Q: What does HSE06+SOC give for p-type conduction in Ba2CuScO4 (P4/mmm, #123)?
A: The maximum PF/τ at 300 K is 30 ×10¹⁰ W/(m K² s), the maximum PF/τ at 600 K is 42 ×10¹⁰ W/(m K² s) and the maximum PF/τ at 900 K is 44 ×10¹⁰ W/(m K² s).

Task: estimate the r2SCAN result for SrPdZn2 (R-3m, #166).
Answer: abs. cross section per particle volume (small sphere in water, 400–700 nm) 36 μm²/μm³ and abs. cross section per particle volume (small sphere in water, 700–1350 nm) 4.2 μm²/μm³